DFT results

| compound | space group | case | functional | remark | result |
|---|---|---|---|---|---|
| cubic CaLaIn₄ | F-43m | - | r2SCAN | - | ⟨q_Bader⟩(Ca) 1.30 e; ⟨q_Bader⟩(La) 1.22 e; ⟨q_Bader⟩(In) -0.63 e |
| tetragonal Ta₂NbW₂Re₄(1 1 4) slab | I4/mmm | - | r2SCAN | - | vacuum work function 4.26 eV |
| cubic YNiBi(110)/chalcopyrite CuInTe₂(110) heterostructure | - | - | r2SCAN+rVV10 with HSE06 band edges | - | valence band step from CuInTe₂ to YNiBi 0.78 eV; conduction band step from CuInTe₂ to YNiBi 0.17 eV |
| P6/mmm FeSn(0001) on P-3m1 MgBr2(0001) | - | - | r2SCAN+rVV10 with HSE06 band edges | this method failed a lab check: a barrier's change between two metals on one substrate | n-type Schottky barrier 1.99 eV; p-type Schottky barrier 3.47 eV |
| MoO3 | Cmcm | - | r2SCAN | - | pressure derivative of the band gap -55.4 meV/GPa; calculated band-gap deformation potential dE_g/d ln V 5.18 eV; calculated dE_g^dir/d ln V 5.51 eV; bulk modulus B 93.4 GPa |
| trigonal dititanium carbide (Ti₂C) | P-3m1 | - | r2SCAN | metallic, and in good metals electrons carry most of the heat | carrier thermal conductivity LσT at 300 K calculated with PBEsol 34 W/(m K); ratio of bulk to shear moduli (K/G) 2.67; longitudinal sound velocity 6.93 km/s; shear sound velocity 3.47 km/s; average speed of sound 3.89 km/s; TD 489 K; minimum lattice thermal conductivity κ_min 1.4 W/(m K) |
| olivine Tm₂ZnS₄(0 0 1) slab | - | Zn termination above a half layer of S, S and 4 Tm, from the bulk band edges | HSE06 | 4f levels left out | E_vac − E_VBM 6.67 eV |
| tetragonal SrMg₂Hg₂ | I4/mmm | - | HSE06 | - | frequency of the lowest Γ-point optical mode (negative values denote imaginary frequencies) 48.84 1/cm |
| tetragonal Rh₂TiAl | I4/mmm | - | r2SCAN | - | CIELAB lightness L* 75; CIELAB a* (+ red, − green) -1; b* coordinate in CIELAB colour space 0.00; CIELAB chroma 1 |
| CuWO4 | P-1 | - | r2SCAN | - | O a-axis RMS displacement at 298 K 0.100 Å; rms displacement of O along the b axis at 298 K 0.092 Å; square root of the c-axis mean-square displacement (MSD) of O at 298 K 0.088 Å |
| monoclinic Ni₆Pt | C2/m | - | r2SCAN | - | μ_0M_s 0.72 T; spin polarization at EF -75 % |
| tetragonal AlNiP | I4/mmm | - | r2SCAN | - | calculated bandgap 0.00 eV |
| Li2Cr2O7·2H2O | C2/c | - | r2SCAN shifted to the HSE06 gap | - | RI at 589 nm (33° from the c axis) 1.88; refractive index along the b axis at 589 nm 1.99; RI at 589 nm (vibration direction 27° from a) 2.06 |
| orthorhombic barium magnesium fluoride (BaMgF₄) | Cmc2₁ | at 300 K | r2SCAN | - | lattice contribution to the thermal conductivity parallel to a 1.9 W/(m K); phonon thermal conductivity along b 1.2 W/(m K); κL along c 1.8 W/(m K) |
| rhombohedral rubidium hexafluoroantimonate (RbSbF₆) | R-3 | (01-12) surface plane, F termination above F, from the bulk band edges | HSE06 | - | surface electron affinity (EA) 3.64 eV |
| Sr2LaIrO6 | R-3 | - | r2SCAN | - | rms vibrational amplitude of strontium along a single axis at T = 298 K 0.102 Å; rms vibrational amplitude of lanthanum along a single axis at T = 298 K 0.074 Å; rms vibrational amplitude of iridium along a single axis at T = 298 K 0.060 Å; rms vibrational amplitude of oxygen along a single axis at T = 298 K 0.105 Å |